{"formula": "P4/nmm BiOI(001) on P4/nmm Bi2OS2(001)", "xc": "r²SCAN+rVV10 with HSE06 band edges", "valence band offset (BiOI relative to Bi2OS2) [eV]": -1.54, "conduction band offset (BiOI relative to Bi2OS2) [eV]": -0.464}
{"formula": "BaO (100) covered by t-ZrO2 (001)", "xc": "r²SCAN+rVV10 with HSE06 band edges", "valence band offset (ZrO2 relative to BaO) [eV]": -4.27, "conduction band offset (ZrO2 relative to BaO) [eV]": -1.80}
{"formula": "I-42d MgGeAs2(110) on F-43m GaAs(110)", "xc": "r²SCAN+rVV10 with HSE06 band edges", "remark": "not checked against measurements", "valence band offset (MgGeAs2 relative to GaAs) [eV]": -0.33, "conduction band offset (MgGeAs2 relative to GaAs) [eV]": -0.12}
{"formula": "ZrSiO4 (110) covered by TeO2 (101)", "xc": "r²SCAN+rVV10 with HSE06 band edges", "valence band offset (TeO2 relative to ZrSiO4) [eV]": 1.44, "conduction band offset (TeO2 relative to ZrSiO4) [eV]": -0.92}